Simulation summary

[HSE03] tetragonal Pt₈Sn (No. 139): unit-cell volume (Z = 2) = 280.5 Å³
[PET-MAD-S 1.6 (machine-learned potential)] triclinic As₂B₃Ga₂InP₄ (No. 1): unit cell volume (12 atoms) = 206.9 Å³, volume per atom = 17.24 Å³
[HSE06 hybrid DFT] Pb4GeSe3Te2 (R-3m): cell volume (hexagonal axes, Z = 3) = 893.6 Å³
[DFT-LDA] trigonal Cd₂O₄Si (No. 164): unit-cell volume (14 atoms) = 178.8 Å³
[DFT (PBEsol)] monoclinic Al₉Ta₂Ti (No. 12): unit-cell volume = 375.1 Å³, number of formula units Z = 2
[r2SCAN meta-GGA] tetragonal Hf₃Si₂ (No. 127): cell volume = 179.3 Å³, number of formula units Z = 2
[DFT (PBEsol)] tetragonal Hg₄SeTe₃ (No. 115): unit cell volume = 265.5 Å³, number of formula units Z = 1
[DFT (PBE)] Nb3Mo2N5 (C2/m): unit cell volume = 212.1 Å³, number of atoms in the cell = 20, volume per atom = 10.61 Å³
[optB86b-vdW] tetragonal AgAlS₄Sn (No. 82): volume of the conventional unit cell = 329.9 Å³, number of atoms in the cell = 14, volume per atom = 23.56 Å³
[HSE06 hybrid DFT] orthorhombic AlBIn₂P₄ (No. 38): cell volume V = 326.1 Å³, number of formula units Z = 2
[r2SCAN meta-GGA] LiLuW2O8 (I-4): cell volume V = 285.1 Å³, number of formula units Z = 2
[PBE+D3(BJ)] trigonal PtSeTe (No. 156): unit cell volume (3 atoms) = 65.38 Å³
[HSE06 hybrid DFT] orthorhombic Mg₂Sc (No. 63): unit cell volume (Z = 4) = 276.8 Å³
[DFT (PBEsol)] Ga4AsBi3 (P-43m): unit cell volume = 234.2 Å³, number of atoms in the cell = 8, volume per atom = 29.28 Å³
[r²SCAN+U] Ag2Cr2O7 (P-1): unit cell volume (Z = 2) = 302.3 Å³
[r2SCAN meta-GGA] tetragonal CoRhTeZn (No. 115): cell volume V = 148.4 Å³, number of formula units Z = 2, volume per atom = 18.55 Å³